Calculations on Ga2AlP2Sb (No. 8) with PBEsol yield a unit-cell volume of 272.7 Å³ and a number of formula units Z of 2.